Crystal  Symmetry  Case  Functional  Lowest static frequency in the superlattice at 300 K by SCPH in a potential corrected to r2SCAN [cm⁻¹]  Static frequency of the softest mode that doubles the cell at 300 K by SCPH in a potential corrected to r2SCAN [cm⁻¹]  Static frequency of the lowest optical mode at Γ at 300 K by SCPH in a potential corrected to r2SCAN [cm⁻¹]  Static frequency of the lowest optical mode at Γ, if it's polar, at 300 K by SCPH in a potential corrected to r2SCAN [cm⁻¹]  Anharmonicity σ, with zero-point motion, at 300 K by SCPH in a potential corrected to r2SCAN  Anharmonicity σ, without zero-point motion, at 300 K by SCPH in a potential corrected to r2SCAN
BaAgBiSe$_3$  Cmcm, No. 63  temperature: 300  self-consistent phonons (a learned potential corrected by r2SCAN, on DFT's structure as the potential relaxed it when warm)  -23  -23  -11  -11  0.38  0.38